Computed values

r²SCAN gives orthorhombic Ba₄CaPtIn₂ (No. 69) a net magnetic moment of 0.97 μB/formula unit.
r²SCAN predicts that triclinic CaVO₃(OH) (No. 1) has a net magnetic moment of 0.00 μB/formula unit.
GGA-PBEsol gives cubic Y₄CoNi₃Sb₄ (No. 215) (remark: the magnetic order is undecided) a net magnetic moment of 0.28 μB/formula unit.
r2SCAN+rVV10 gives triclinic Pb₃HfSiS₇ (No. 2) a net magnetic moment of 0.00 μB/formula unit.
r²SCAN predicts that tetragonal NaBi (No. 123) has a net magnetic moment of 0.00 μB/formula unit.
r²SCAN gives hexagonal Sr₃Sb₂O₃ (No. 186) a net magnetic moment of 0.00 μB/formula unit.
r²SCAN predicts that Ni6H (R-3) has a net magnetic moment of 3.77 μB/formula unit.
r²SCAN gives cubic TbCu₄Au (No. 216) (remark: 4f moments left out) a net magnetic moment of 0.00 μB/formula unit.
r²SCAN predicts that cubic Pd₃In₇ (No. 229) has a net magnetic moment of 0.00 μB/formula unit.
LAK gives tetragonal MnNiAgIn (No. 99) (remark: not the ground state) a net magnetic moment of 4.12 μB/formula unit.
r²SCAN gives rhombohedral WPt₃ (No. 166) a net magnetic moment of 0.00 μB/formula unit.
DFT-LDA predicts that cubic NbCo₂Sb (No. 225) has a net magnetic moment of 0.00 μB/formula unit.
r²SCAN gives tetragonal Y₃ThMn₄Si₄ (No. 99) a net magnetic moment of 0.00 μB/formula unit.
r2SCAN+U predicts that FeF2 (C2/m) (remark: the magnetic order is undecided) has a net magnetic moment of 4.00 μB/formula unit.
r²SCAN gives tetragonal Ba₄Sr₂Hf₄Nb₄O₁₉ (No. 139) a net magnetic moment of 0.00 μB/formula unit.
r²SCAN gives tetragonal LiSrFe₄Si₄ (No. 123) a net magnetic moment of 6.90 μB/formula unit.
GGA-PBE gives hexagonal EuPdTe (No. 194) a net magnetic moment of 7.00 μB/formula unit.
PBEsol+SOC predicts that cubic Fe₆GaGe (No. 225) has a net magnetic moment of 13.46 μB/formula unit.
r2SCAN+rVV10 predicts that SrGa2Ge2As2 (R-3m) has a net magnetic moment of 0.00 μB/formula unit.
GGA-PBEsol predicts that monoclinic K₂CaMn₂Te₄ (No. 8) has a net magnetic moment of 0.00 μB/formula unit.
r²SCAN predicts that LiRuIn2 (F-43m) (remark: the magnetic order is undecided) has a net magnetic moment of 0.00 μB/formula unit.
r²SCAN gives NaLiCuOF2 (Amm2) (remark: the magnetic order is undecided) a net magnetic moment of 0.08 μB/formula unit.
r²SCAN predicts that hexagonal V₂B₂P (No. 187) has a net magnetic moment of 0.00 μB/formula unit.
r²SCAN gives L12 Ni3Co (Pm-3m) a net magnetic moment of 4.12 μB/formula unit.
r²SCAN gives tetragonal KRhIrSb₂ (No. 129) a net magnetic moment of 0.00 μB/formula unit.
PBEsol+U gives tetragonal Pu₄SO₃F₄ (No. 121) (remark: another spin order may be lower) a net magnetic moment of 20.00 μB/formula unit.
TASK predicts that rhombohedral NaDySSe (No. 160) (remark: another spin order may be lower) has a net magnetic moment of 5.0 μB/formula unit.
GGA-PBE gives rhombohedral BiTiAl₂O₆ (No. 146) (remark: another spin order may be lower) a net magnetic moment of 1.0 μB/formula unit.
r²SCAN predicts that Ca5As3 (P63/mcm) (remark: the magnetic order is undecided) has a net magnetic moment of 1.0 μB/formula unit.
rev-vdW-DF2 predicts that V2SnS4Se2 (P3m1) (remark: another spin order may be lower) has a net magnetic moment of 1.19 μB/formula unit.
MS0 predicts that Fe2MnPd (Cmmm) (remark: not the ground state) has a net magnetic moment of 10.07 μB/formula unit.
GGA-PBE predicts that rhombohedral ScTiAl₂O₆ (No. 146) (remark: another spin order may be lower) has a net magnetic moment of 1.0 μB/formula unit.